Computed values

When Ta3TiC2 (P-3m1) is calculated with GAM, the unit cell volume is 160.7 Å³, the number of formula units Z is 2 and the volume per atom is 13.40 Å³.
We ran r2SCAN+rVV10 on beta-V<sub>2</sub>O<sub>5</sub> and found that its unit cell volume (14 atoms) is 156.0 Å³.
When HgPb<sub>3</sub>Te<sub>4</sub> (Cmmm) is calculated with PET-MAD-S 1.6 (machine-learned potential), the unit cell volume is 537.1 Å³ and the number of formula units Z is 2.
When CdLiCsTeSe (C222<sub>1</sub>) is calculated with PET-OMat-S (machine-learned potential), the unit cell volume (Z = 4) is 654.2 Å³.
When Ti<sub>3</sub>O (P6<sub>2</sub>22) is calculated with DFT (r2SCAN), the unit cell volume is 163.2 Å³, the number of formula units Z is 3 and the volume per atom is 13.60 Å³.
When C<sub>6</sub>H<sub>6</sub>ClNO<sub>2</sub>S (Cc) is calculated with r2SCAN+rVV10, the unit cell volume is 750.0 Å³ and the number of formula units Z is 4.
When KScS2 (P-3m1) is calculated with BEEF-vdW, the unit cell volume is 95.56 Å³ and the number of atoms in the cell is 4.
When Ba2OsGaO6 (Fm-3m) is calculated with MACE-MPA-0 (machine-learned potential) (remark: not the ground state), the unit cell volume (40 atoms) is 534.7 Å³ and the volume per atom is 13.37 Å³.
We ran DFT (PBEsol) on LaRhGe3 (Fmm2) and found that its unit cell volume is 387.6 Å³ and its number of atoms in the cell is 20.
We ran DFT (r2SCAN) on LiSc2S3 (P-3m1) and found that its unit cell volume is 106.8 Å³, its number of atoms in the cell is 6 and its volume per atom is 17.80 Å³.
When InAu<sub>2</sub>LaO<sub>4</sub> (C2/m) is calculated with optPBE-vdW, the unit cell volume is 283.7 Å³ and the number of formula units Z is 2.
We ran DFT (r2SCAN) on PtNiLa<sub>2</sub>Ge<sub>6</sub> (P4mm) and found that its unit cell volume is 195.8 Å³ and its number of atoms in the cell is 10.